Simulation summary

rhombohedral Zn₉Ag₂Hf in R3̄m
functional: DFT-r2SCAN
volume: 15 Å³ per atom

triclinic TaBi₃O₇ in P1̄, Taᵢ defect, in the growth that favours it most
functional: r2SCAN with HSE06 band edges
remark: further charges may be stable
defect formation energy at the valence band maximum (q = +5): -5.96 eV
defect formation energy at the valence band maximum (q = +1): 4.18 eV

orthorhombic Mo₃Ti in Immm
functional: PET-OMat-S (machine-learned potential)
enthalpy of formation: -0.1 eV per atom

GdOF in R-3m, at 600 K
functional: DFT-r2SCAN
median MFP of heat-carrying phonons: 10 nm
median group velocity v_g of the heat carriers: 2.7 km s⁻¹
median τ of heat-carrying phonons: 3.8 ps

C21H15ClO in Cc
functional: r2SCAN+rVV10
electron band mass: 7.40 m₀

tetragonal ordered Cd₀.₅Zn₀.₅Ga₂S₄ in P4̄
functional: DFT-HSE06
computed min. direct gap: 3.40 eV
computed energy gap including spin-orbit interaction: 3.38 eV

orthorhombic Zn₃MgCsAs₃ in Pmm2, on the lattice of CsCdZn3As3
functional: PET-OMAD-S (machine-learned potential)
remark: without LO-TO splitting
highest Γ-point phonon frequency: 298 cm-1

rhombohedral SnAs₂Se₄ in R3̄m
functional: rVV10
volume: 25 Å³ per atom